First-principles data

With r2SCAN, we obtain for BeHgSe2 (I-42d, #122) a bulk modulus of 63 GPa.
Calculations on WTe2 (R3m) with r²SCAN+rVV10 and r²SCAN yield a hole Frohlich coupling of 0.074, a hole polaron binding of 1.9 meV, a hole polaron mass of 1.2 m_e and a mean longitudinal polar phonon of 26 meV.
Calculations on SnGeSeTe (R3m) with r²SCAN+rVV10 yield a computed band gap of 0.28 eV.
Calculations on an AlSb(110) (F-43m)/BiAlO3(11-20) (R3c) heterostructure with r²SCAN+rVV10 with HSE06 band edges yield a valence offset (film less substrate) of 2.45 eV and a conduction offset (film less substrate) of 0.327 eV.
Calculations on the V3Si/Si(111) interface, with interfacial S with r²SCAN with HSE06 band edges (remark: this method failed its lab check) yield an electron barrier of 0.63 eV and a hole barrier of 0.49 eV.
Calculations on mobile electrons in PbBaF6 (R-3, #148) with r²SCAN + spin-orbit coupling yield a highest power factor over relaxation time (300 K) of 3.6 ×10¹⁰ W/(m K² s), a highest power factor over relaxation time (600 K) of 9.3 ×10¹⁰ W/(m K² s) and a highest power factor over relaxation time (900 K) of 15 ×10¹⁰ W/(m K² s).
Calculations on Ga2ZnAg4Ca (R-3m, #166) with r2SCAN yield a reflectance (450 nm) of 59 %, a reflectance (550 nm) of 67 %, a reflectance (633 nm) of 74 % and a reflectance (650 nm) of 76 %.
Calculations on AuKS2 (P4/mbm, #127) with r2SCAN yield a density of 5.015 g/cm³, a mean distance to the nearest neighbour of 2.616 Å, a lattice constant a of 7.518 Å, a lattice constant c of 3.517 Å and a mean distance from S to its 2 nearest neighbours of 2.367 Å.